Simulation summary

[r²SCAN] Nd4Cu(TeO3)5Cl3 in C2: electrons per atom (filled shells, Te 5p) = 1.9, band centre from the valence band top (filled shells, Te 5p) = -6.21 eV, electrons per atom (filled shells, Cl 3p) = 5.6, band centre from the valence band top (filled shells, Cl 3p) = -3.79 eV, electrons per atom (filled shells, O 2p) = 4.9, band centre from the valence band top (filled shells, O 2p) = -4.58 eV